Compound; Symmetry; System; Method; Reflectance difference between polarizations at 555 nm [points]
Rb₂GeH₂; P-1, no. 2; wavelength: 555, thickness: 200; DFT (r2SCAN); 13